| Crystal | Symmetry | Method | Result |
|---|---|---|---|
| orthorhombic PdPt2AuO6 | Cmmm | hybrid DFT (HSE06) | sizes of the largest moments within atomic spheres (Au) 0.53 μB; sizes of the largest moments within atomic spheres (O) 0.19 μB |
| Ca2NiSbO6 | P-1 | hybrid DFT (HSE06) | sizes of the largest moments within atomic spheres (Ni) 0.97 μB |
| monoclinic Ce5N4F | C2/m | hybrid DFT (HSE06) | sizes of the largest moments within atomic spheres (Ce) 0.92 μB |
| tetragonal InCrTaO6 | P42nm | hybrid DFT (HSE06) | sizes of the largest moments within atomic spheres (Cr) 1.74 μB |
| triclinic RbMnAs2O7 | P-1 | hybrid DFT (HSE06) | sizes of the largest moments within atomic spheres (Mn) 3.35 μB |
| triclinic LiMn2TiO6 | P1 | hybrid DFT (HSE06) | sizes of the largest moments within atomic spheres (Mn) 3.33 μB |
| orthorhombic NiPtO4 | Cmmm | hybrid DFT (HSE06) | sizes of the largest moments within atomic spheres (Ni) 1.53 μB; sizes of the largest moments within atomic spheres (Pt) 0.44 μB; sizes of the largest moments within atomic spheres (O) 0.39 μB |
| orthorhombic ZnMn2O4 | Fddd | hybrid DFT (HSE06) | sizes of the largest moments within atomic spheres (Mn) 3.33 μB |
| cubic Rb2CaVCl6 | Fm-3m | hybrid DFT (HSE06) | sizes of the largest moments within atomic spheres (V) 2.49 μB |
| monoclinic Na2CaIrO4 | P2/m | hybrid DFT (HSE06) | sizes of the largest moments within atomic spheres (Ir) 0.51 μB |
| trigonal Rb3NaMn2Br9 | P-3m1 | hybrid DFT (HSE06) | sizes of the largest moments within atomic spheres (Mn) 4.30 μB |
| monoclinic Pb2Mn(BO3)2 | C2/m | hybrid DFT (HSE06) | sizes of the largest moments within atomic spheres (Mn) 4.26 μB |